Computed values

compound, space group, functional, result
AgIrS2, R-3m, r²SCAN, average Ag Bader charge 0.30 e; average Ir Bader charge 0.62 e; average S Bader charge -0.46 e
LiAgMgBr4, Imma, r²SCAN+rVV10, average Li Bader charge 0.91 e; average Ag Bader charge 0.50 e; average Mg Bader charge 1.71 e; average Br Bader charge -0.78 e
CsAlP2Se7, C2, r²SCAN+rVV10, average Cs Bader charge 0.83 e; average Al Bader charge 2.23 e; average P Bader charge 0.53 e; average Se Bader charge -0.59 e
YZn3Ga2, Immm, r²SCAN, average Y Bader charge 1.58 e; average Zn Bader charge -0.18 e; average Ga Bader charge -0.53 e
Mg2NiAu4, I4/mmm, r²SCAN, average Mg Bader charge 1.62 e; average Ni Bader charge -0.10 e; average Au Bader charge -0.79 e
Rb5GdO4, Pmmn, r²SCAN+rVV10, average Rb Bader charge 0.79 e; average Gd Bader charge 1.91 e; average O Bader charge -1.46 e
Sr2Ir2Ga2B, C2/m, r²SCAN, average Sr Bader charge 1.41 e; average Ir Bader charge -1.46 e; average Ga Bader charge -0.06 e; average B Bader charge 0.24 e
Mg2Ag, P-62m, r²SCAN, average Mg Bader charge 1.40 e; average Ag Bader charge -2.81 e
Ti4PdCu, P4/mmm, r²SCAN, average Pd Bader charge -1.27 e; average Cu Bader charge -1.17 e
Ba2NiBi5, I4mm, r²SCAN+rVV10, average Ba Bader charge 1.23 e; average Ni Bader charge -0.32 e; average Bi Bader charge -0.43 e
FrCeCuS3, Cmcm, r²SCAN+rVV10, average Fr Bader charge 0.83 e; average Ce Bader charge 1.92 e; average Cu Bader charge 0.48 e; average S Bader charge -1.08 e
C24H16Cu4N30, P-1, r²SCAN+rVV10, average Cu Bader charge 1.13 e; average C Bader charge 0.28 e; average N Bader charge -0.43 e; average H Bader charge 0.11 e
HgGa2Te3Se, P1, r²SCAN+rVV10, average Hg Bader charge 0.21 e; average Ga Bader charge 0.78 e; average Te Bader charge -0.37 e; average Se Bader charge -0.66 e
Hf3Mo3As2P, P-62m, r²SCAN, average Hf Bader charge 1.53 e; average Mo Bader charge -0.09 e; average As Bader charge -1.49 e; average P Bader charge -1.34 e
C14H14CdN2O5S2, C2/c, r²SCAN+rVV10, average N Bader charge -1.33 e; average H Bader charge 0.17 e; average Cd Bader charge 1.36 e; average C Bader charge 0.35 e; average O Bader charge -1.27 e; average S Bader charge 0.18 e
Li2CeCu2S4, C2/m, r²SCAN, average Li Bader charge 0.91 e; average Ce Bader charge 1.88 e; average Cu Bader charge 0.46 e; average S Bader charge -1.16 e
K2Pd(NO3)4, P21/c, r²SCAN, average K Bader charge 0.91 e; average Pd Bader charge 1.03 e; average N Bader charge 0.90 e; average O Bader charge -0.54 e
Ca2Zn3Bi4, Cmce, r²SCAN+rVV10, average Ca Bader charge 1.40 e; average Zn Bader charge 0.14 e; average Bi Bader charge -0.80 e
Ca3SeF3, R-3, r²SCAN, average Ca Bader charge 1.54 e; average Se Bader charge -1.49 e; average F Bader charge -0.88 e
Y8AgGe5, I-4, r²SCAN, average Y Bader charge 1.59 e; average Ag Bader charge -1.79 e; average Ge Bader charge -2.18 e
Yb2Co12P7, P-6, r²SCAN, average Yb Bader charge 1.46 e; average Co Bader charge 0.14 e; average P Bader charge -0.66 e
Mg2Rh4AlSi, P4/mmm, r²SCAN, average Mg Bader charge 1.61 e; average Rh Bader charge -1.40 e; average Al Bader charge 1.90 e; average Si Bader charge 0.48 e
Zr2N2Se, P63/mmc, r²SCAN, average Zr Bader charge 2.30 e; average N Bader charge -1.69 e; average Se Bader charge -1.22 e
Ta2Nb3W2, C2/m, r²SCAN, average Ta Bader charge 0.27 e; average Nb Bader charge 0.34 e; average W Bader charge -0.78 e
ScNi3, R-3m, r²SCAN, average Sc Bader charge 1.57 e; average Ni Bader charge -0.52 e
WCoPt2, I4/mmm, r²SCAN, average W Bader charge 1.13 e; average Co Bader charge 0.30 e; average Pt Bader charge -0.72 e
Na(H3PO4)(H2PO4), P21/c, r²SCAN, average Na Bader charge 0.91 e; average H Bader charge 0.68 e; average P Bader charge 3.88 e; average O Bader charge -1.51 e
Ti2S, Pnma, r²SCAN, average Ti Bader charge 0.88 e; average S Bader charge -1.75 e
Mn4Ni2GeSi, P-4m2, r²SCAN, average Mn Bader charge 0.45 e; average Ni Bader charge -0.41 e; average Ge Bader charge -0.57 e; average Si Bader charge -0.42 e
Co3(PO4)2·H2O, P21/c, r²SCAN+U, average Co Bader charge 1.46 e; average H Bader charge 0.64 e; average P Bader charge 3.87 e; average O Bader charge -1.49 e
C14H16O2, P21, r²SCAN+rVV10, average C Bader charge 0.12 e; average H Bader charge 0.04 e; average O Bader charge -1.15 e
La6Sn2AsSe3, C2/m, r²SCAN+rVV10, average La Bader charge 1.58 e; average Sn Bader charge -1.73 e; average As Bader charge -1.76 e; average Se Bader charge -1.41 e